Calculations on Ti2CTe2 in P-3m1 with r2SCAN+rVV10 yield a cell volume of 94.55 Å³, a number of atoms in the cell of 5 and a volume per atom of 18.91 Å³.